Calculated properties

[r²SCAN] GeSi6C (space group Amm2), neutral Si vacancy (next to 1 C), 64-atom cell (remark: doubtful: the result may have an error that comes from the set-up or the analysis): mean outward shift of the defect site's first shell of neighbours = 0.461 Å